When cubic Cs2SiCl6 in Fm-3m is calculated with r2SCAN+rVV10, the energy spacing of the two uppermost valence bands is 0.00 eV. When orthorhombic Ag2LaSbSe4 in Imma is calculated with r2SCAN+rVV10 shifted to the HSE06 gap, the calculated onset–gap separation (E_onset − E_gap) is 0.86 eV, the direct absorption edge (α = 10 μm⁻¹) is 1.87 eV, the coefficient of direct absorption for 589 nm light is 27 per μm and the theoretical maximum power conversion efficiency of a 0.5 μm thick solar cell from direct absorption is 9.4 %. When a self-localized electron in hexagonal Cs3B6H12Se4Br in P6_3mc is calculated with r²SCAN, the polaron binding energy is 0.77 eV, the trap level below the conduction band edge is 3.02 eV and the structural distortion energy ΔE_dist is 2.25 eV. We ran r²SCAN on monoclinic Al4CdO7 in C2/c and found that its C46 is 11.6 GPa. When tetragonal AuCuCaP in P4/nmm is calculated with r²SCAN, the 3d-projected local density of states at the Fermi level per eV per calcium atom is 0.19, the 3d-projected local density of states at the Fermi level per eV per copper atom is 0.26, the 5d-projected local density of states at the Fermi level per eV per gold atom is 0.053 and the 3p-projected local density of states at the Fermi level per eV per phosphorus atom is 0.60. When orthorhombic PdTlCsCl4 in Pmmm is calculated with r2SCAN+rVV10, the formation energy is -1.35 eV atom⁻¹. When monoclinic Ti2RbBr6 in C2/m is calculated with r2SCAN+U+rVV10, the Weiss temperature θW is 436 K. We ran optB88-vdW on C2H8Cl2N4O2Zn in P-1 (remark: doubtful: it includes the strain energy of another functional's geometry) and found that its formation energy is -0.70 eV atom⁻¹.